- Ga4Ir2Sc3, film, in (001) orientation,, film thickness ~14 Å, plane indexed on the ordered lattice: v2-sregTM D(E) averaged from about 0.2 eV below to about 0.2 eV above E_F 0.560 states/eV per atom
- Pb2Ti4O9F2 (C2/m), (110) surface, ending in Pb over O: r2SCAN outward relaxation of surface Pb atoms relative to the slab center -0.27 angstrom
- MgPu2I6 (C2/m): r2SCAN+rVV10 formation energy relative to the convex hull 35 meV atom⁻¹, cohesive energy 3.30 eV atom⁻¹, ρ 6.23 g/cm³, formation energy with SOC -1.249 eV atom⁻¹
- Cu4HfTe4 (I-42m), valence-band holes: r2SCAN + SOC (remark: The undoped crystal's own electrons and holes change the coefficient by 10 μV/K or more up to 10¹⁸ per cm³ at 900 K, and the second set's often at heavier doping and lower temperature too. Those values hang on the gap, and on giving electrons and holes the same relaxation time. r2SCAN usually makes a gap too narrow. HSE06 gives these bands a gap of 1.88 eV) absolute Seebeck coefficient S(T = 900 K) at doping level N = 1e+18 cm⁻³ 718 μV K⁻¹, absolute Seebeck coefficient S(T = 900 K) at doping level N = 1e+19 cm⁻³ 531 μV K⁻¹, absolute Seebeck coefficient S(T = 900 K) at doping level N = 1e+20 cm⁻³ 338 μV K⁻¹, absolute Seebeck coefficient S(T = 900 K) at doping level N = 1e+21 cm⁻³ 167 μV K⁻¹
- YMn2SiP (I4mm): r2SCAN lowest zone-center optical phonon frequency (negative if imaginary) 178.4 cm^-1
- CeErK2Se4 (P2/m): r2SCAN+rVV10 atomic volume 30 Å³ per atom
- LaPt9Sr2 (R-3m): r2SCAN DOS at E_F with SOC 0.58 per eV per atom
- FeGe2La (Cmmm): r2SCAN + SOC m_L(Fe) with spins along the c direction 0.067 Bohr magnetons
- NiSi3Zr2 (Fmmm): r2SCAN (remark: metallic, and in good metals electrons carry most of the heat) B/G ratio 1.59, longitudinal wave speed c_L 7.10 km/s, shear wave velocity 4.15 km/s, mean sound speed 4.60 km/s, Θ_D 546 K, glass limit of κ_lat 1.4 W m⁻¹ K⁻¹
- Ni2SbTi2 (P4/mbm): r2SCAN imaginary part of the interband dielectric function at 3 eV 17, imaginary part of the interband dielectric function at 5 eV 9.2
- Ag3Ga3Sr (R-3m): r2SCAN DOS(E_F) 0.24 per eV per atom
- Ni2Cu3Au2 (C2/m): r2SCAN absolute local spin moment on Ni including SOC 0.47 Bohr magnetons
- CuNiSb2 (P-3m1), ε_biax = +2% in the (11-20) plane, all other strains zero: HSEsol theoretical electronic band gap 0.0 eV
- CoMnO6W (P-31c): r2SCAN mean Co spin magnetic moment including the spin polarization it induces 2.94 Bohr magnetons, mean Mn spin magnetic moment including the spin polarization it induces 2.93 Bohr magnetons
- AsCdPSn (I212121), valence-band holes: r2SCAN + SOC (remark: The undoped crystal's own electrons and holes change the coefficient by 10 μV/K or more up to 10¹⁸ per cm³ at 600 K and up to 10¹⁹ at 900 K, and the second set's often at heavier doping and lower temperature too. Those values, of which some even have their sign reversed, hang on the gap, and on giving electrons and holes the same relaxation time. r2SCAN usually makes a gap too narrow. HSE06 gives these bands a gap of 0.75 eV) maximum S²σ/τ at room temperature 10 ×10¹⁰ W/(m K² s), maximum S²σ/τ at 600 K 34 ×10¹⁰ W/(m K² s), maximum S²σ/τ at 900 K 62 ×10¹⁰ W/(m K² s)
- HgRb2Te2 (Ibam): r2SCAN+rVV10 shifted to the HSE06 gap theoretical absorption onset energy minus bandgap 0.28 eV, energy at which direct absorption first reaches 10 per micrometre 2.71 eV, absorption coefficient at 589 nm from direct transitions 0.00 per μm, ideal solar cell efficiency for a 0.5 μm thick absorber with direct absorption only 13.6 %